Computed values

[PBEsol] ScHfNO2 (I2_12_12_1): cell volume V (20 atoms) = 240.7 Å³
[rigid-ion Morse (force field)] Li4SiO4 (Cmcm): unit cell volume (Z = 4) = 332.3 Å³
[r2SCAN+U] MgNiMnO4 (Cmmm): cell volume V (Z = 4) = 287.0 Å³
[PET-OMat-S (machine-learned potential)] TaNbC (Cm): unit-cell volume (Z = 2) = 84.79 Å³, volume per atom = 14.13 Å³
[PBEsol] ErTl3 (Pm-3m): unit cell volume (4 atoms) = 104.1 Å³
[PET-OMAD-S (machine-learned potential)] LaInSi2 (P-3m1): volume of the conventional unit cell = 182.6 Å³, number of atoms in the cell = 8
[PBEsol] Pb2SeTe (P-4m2): volume of the conventional unit cell = 169.7 Å³, number of formula units Z = 1
[SevenNet-l3i5 (machine-learned potential)] AuBi8Sb (C222): volume of the conventional unit cell = 643.9 Å³, number of formula units Z = 2